Computed values

Na3OsH7 (P42/mnm) by r²SCAN => vibrational entropy (50 K) 21 J/(mol K), vibrational entropy (100 K) 62 J/(mol K), vibrational entropy (200 K) 128 J/(mol K), vibrational entropy (298 K) 179 J/(mol K), vibrational entropy (600 K) 300 J/(mol K), vibrational entropy (1000 K) 414 J/(mol K)
glassy Si31.9Zr3.5O51.6N12.9 by r²SCAN+rVV10 (remark: a learned potential made the glass) => vibrational entropy at 300 K 1.64 k_B per atom, zero-point energy 102 meV/atom
MgCu4Sn (F-43m) by a learned potential, quasi-harmonic to first order, at constant pressure, without any electrons' part, on a structure that the potential relaxed and DFT didn't => heat capacity at constant pressure at 300 K by a learned potential 146.4 J/(mol K)
RbSnSe2S (P-1) by r²SCAN+rVV10 => vibrational entropy (50 K) 42.0 J/(mol K), vibrational entropy (100 K) 93.5 J/(mol K), vibrational entropy (200 K) 164.5 J/(mol K), vibrational entropy (298 K) 210.5 J/(mol K), vibrational entropy (600 K) 295.5 J/(mol K), vibrational entropy (1000 K) 359.0 J/(mol K)
Zr2Ir2Ge (C2/c) by r²SCAN => energy above hull 80 meV/atom, cohesive energy 6.79 eV/atom, states at Fermi level 0.44 per eV per atom, unenhanced Sommerfeld coefficient 5.15 mJ/(mol K²), density 12.07 g/cm³, formation energy with spin-orbit coupling -0.884 eV/atom
Mn2Ta2O7 (C2/m) by r²SCAN+U => isochoric heat capacity (50 K) 45 J/(mol K), isochoric heat capacity (100 K) 107 J/(mol K), isochoric heat capacity (200 K) 178 J/(mol K), isochoric heat capacity (298 K) 213 J/(mol K), isochoric heat capacity (600 K) 254 J/(mol K), isochoric heat capacity (1000 K) 266 J/(mol K)
Hf2AgNi (Amm2) by PBEsol+DMFT => electronic heat capacity coefficient γ 12.644 mJ/(mol K²)
HfZrCB (P4/mmm) by GGA-PBEsol => entropy at 298.15 K 77.52 J/(mol K)
PdAu2Al6 (Immm) by r²SCAN => energy above hull 4 meV/atom, cohesive energy 4.15 eV/atom, states at Fermi level 0.32 per eV per atom, unenhanced Sommerfeld coefficient 6.84 mJ/(mol K²), density 6.86 g/cm³, formation energy with spin-orbit coupling -0.573 eV/atom
La12Zn5In (Immm) by r²SCAN => energy above hull 47 meV/atom, cohesive energy 3.40 eV/atom, states at Fermi level 1.01 per eV per atom, unenhanced Sommerfeld coefficient 43.0 mJ/(mol K²), density 6.23 g/cm³
Ca2Nb2O7 (Cc) by a learned potential, harmonic, on a structure that the potential relaxed and DFT didn't => ratio of the lowest phonon gap's upper edge to its lower (1 if there is no gap) by a learned potential 1.05, zero-point energy by a learned potential 65.1 meV per atom, vibrational entropy at 298 K by a learned potential 219 J/(mol K) [measured: Ca2Nb2O7 (phase not stated): standard entropy 212.4 J/(mol K) (298.15 K, low-temperature heat capacity)]
TiN by PBEsol+DMFT => electronic heat capacity coefficient γ 2.360 mJ/(mol K²) [measured: Sommerfeld coefficient 2.5 mJ/(mol K²) (low-temperature specific heat)]